- PdFe2Si2 in I4/mmm, #139, treated as non-magnetic: r²SCAN volume 12.9 Å³ per atom
- V3B2 in P4/mbm, #127, silicon dissolved at low concentration: r²SCAN (remark: it replaces B; with a chemical potential of -1.99 eV for the replaced atom) heat of solution from its element -0.54 eV